Task: estimate the DFT (r2SCAN) result for YAgGa2Al [I-4m2].
Answer: unscreened intraband plasma energy 4.28 eV, smallest principal Drude plasma energy ħω_p 3.33 eV, energy of the lowest plasmon mode 14.39 eV, −ε′/ε″ (633 nm) 0.02, solar-weighted absorptance of an optically thick sample 43 % and fraction of daylight transmitted by a 10-nm-thick film 21 %

Q: What does DFT (r2SCAN) give for Cu1 Ni1 Pd1 Pt1 [P4mm, #99]?
A: The unscreened intraband plasma energy is 6.11 eV, the smallest principal Drude plasma energy ħω_p is 5.78 eV, the −ε′/ε″ (633 nm) is 0.71, the solar-weighted absorptance of an optically thick sample is 29 %, the fraction of daylight transmitted by a 10-nm-thick film is 22 % and the bandwidth of hyperbolic dispersion is 0.00 eV.

Task: estimate the DFT (r2SCAN) result for Ba2CaIn3Sn4 [P-4m2].
Answer: unscreened intraband plasma energy 3.69 eV, smallest principal Drude plasma energy ħω_p 3.43 eV, energy of the lowest plasmon mode 10.75 eV, −ε′/ε″ (633 nm) 0.15, solar-weighted absorptance of an optically thick sample 42 % and fraction of daylight transmitted by a 10-nm-thick film 26 %

Q: What does DFT (r2SCAN) give for Ca1 Ge4 La1 Pd2 [Amm2, #38]?
A: The unscreened intraband plasma energy is 4.71 eV, the smallest principal Drude plasma energy ħω_p is 2.94 eV, the energy of the lowest plasmon mode is 13.22 eV, the −ε′/ε″ (633 nm) is 0.03, the solar-weighted absorptance of an optically thick sample is 43 % and the fraction of daylight transmitted by a 10-nm-thick film is 34 %.